- brannerite-type MgV2O6 (space group C2/m): r2SCAN meta-GGA conventional cell volume (Z = 2) 201.8 Å³, volume per atom 11.21 Å³
- Na3Mn2P3 (space group No. 4): r2SCAN meta-GGA unit cell volume 631.7 Å³, number of atoms in the cell 32, volume per atom 19.74 Å³